Calculated properties

GFN1-xTB (tight binding) run on NbWS4 (No. 8) finished: volume of the conventional unit cell (12 atoms) = 195.7 Å³, volume per atom = 16.30 Å³
r2SCAN run on SrCu2O3 (No. 65) finished: unit-cell volume = 158.3 Å³, number of formula units Z = 2
MACE-MPA-0+D3(BJ) (machine-learned potential) run on ordered MgSe0.5Te0.5 (No. 166) finished: unit cell volume (hexagonal axes) = 269.7 Å³, number of atoms in the cell = 12
r²SCAN+SOC run on MoSi5C6 (No. 156) finished: volume of the conventional unit cell = 129.1 Å³, number of atoms in the cell = 12
EAM (force field) run on AgAl3 (No. 65) finished: volume of the conventional unit cell = 133.2 Å³, number of atoms in the cell = 8
r²SCAN+rVV10 run on strontium polonide (No. 225) finished: unit cell volume = 316.0 Å³, number of formula units Z = 4, volume per atom = 39.50 Å³
PBE run on Pd5Hg (P3m1) finished: conventional cell volume = 195.7 Å³, number of atoms in the cell = 12, volume per atom = 16.31 Å³
BEEF-vdW run on MoAl3 (No. 69) finished: unit-cell volume = 242.7 Å³, number of atoms in the cell = 16, volume per atom = 15.17 Å³
r2SCAN run on Ba3MoS6 (P-1) finished: cell volume (Z = 2) = 643.0 Å³, volume per atom = 32.15 Å³
HSE06 run on YSc2In3Te6 (C2/m) finished: unit cell volume = 769.0 Å³, number of atoms in the cell = 24
PBEsol run on BaMgCu2Al2 (No. 164) finished: cell volume = 126.3 Å³, number of formula units Z = 1
r2SCAN run on Na4(O2)(OH)2 (Cm) finished: cell volume V (20 atoms) = 223.0 Å³
r²SCAN+rVV10 run on Rb2LiEuI6 (No. 225) finished: unit cell volume = 1685 Å³, number of formula units Z = 4
PBEsol run on MgPdTe (No. 216) finished: cell volume = 254.7 Å³, number of atoms in the cell = 12
r2SCAN run on Ta3O4N (P-1) finished: cell volume V (Z = 10) = 966.4 Å³
PBE run on Zr5Al2C3 (No. 166) finished: conventional cell volume (hexagonal axes) = 502.3 Å³, number of atoms in the cell = 30